[r²SCAN] SbP2O6F (C2/c, #15), Mössbauer hyperfine parameters of 121Sb: isomer shift against InSb (Sb) = -8.25 mm/s, quadrupole coupling (Sb) = 10.89 mm/s, field gradient Vzz (Sb) = -24.8 ×10²¹ V/m², field gradient's asymmetry (Sb) = 0.39
[r²SCAN] MnVSbO6 (Pbcn, #60), Mössbauer hyperfine parameters of 121Sb: isomer shift against InSb (Sb) = 8.15 mm/s, quadrupole coupling (Sb) = 1.76 mm/s, field gradient Vzz (Sb) = -4.02 ×10²¹ V/m², field gradient's asymmetry (Sb) = 0.55
[r2SCAN+rVV10] Ca3SbP (R3c, #161), Mössbauer hyperfine parameters of 121Sb: isomer shift against InSb (Sb) = 1.25 mm/s, quadrupole coupling (Sb) = -2.13 mm/s, field gradient Vzz (Sb) = 4.85 ×10²¹ V/m², field gradient's asymmetry (Sb) = 0.00
[r²SCAN] Sr2Pd4Ga3Sb (P-4m2, #115), Mössbauer hyperfine parameters of 121Sb: isomer shift against InSb (Sb) = 0.76 mm/s, quadrupole coupling (Sb) = 6.63 mm/s, field gradient Vzz (Sb) = -15.1 ×10²¹ V/m², field gradient's asymmetry (Sb) = 0.00
[r2SCAN+rVV10] Ba2AlSbTe5 (Cmc2_1, #36), Mössbauer hyperfine parameters of 121Sb: isomer shift against InSb (Sb) = -6.71 mm/s, quadrupole coupling (Sb) = 3.57 mm/s, field gradient Vzz (Sb) = -8.15 ×10²¹ V/m², field gradient's asymmetry (Sb) = 0.14
[r²SCAN] SrGaSbO (P6_3mc, #186), Mössbauer hyperfine parameters of 121Sb: isomer shift against InSb (Sb) = 0.86 mm/s, quadrupole coupling (Sb) = 5.89 mm/s, field gradient Vzz (Sb) = -13.4 ×10²¹ V/m², field gradient's asymmetry (Sb) = 0.00